Calculated properties

Crystal & Space group & Functional & Wavelength (dip in reflectance) [nm] & Reflectance (dip in reflectance) [%] \\
\hline
fcc Ac & - & DFT-r2SCAN & 570 & 56 \\
Y$_{5}$PtAu$_{4}$ & P4/mmm & DFT-r2SCAN & 400 & 29 \\
Cu$_{5}$InSi & P4/mmm & DFT-r2SCAN & 510 & 46 \\
TaCoRhGa & F-43m & DFT-r2SCAN & 420 & 48 \\